Simulation summary

compound	symmetry	case	functional	mean density of states in a window of roughly ±0.4 eV centred on E$_{F}$ [states/eV per atom]
tetragonal HfZr$_{5}$Rh$_{4}$Cu$_{2}$	No. 107	+4.5% biaxial strain parallel to (110)	LDA	0.920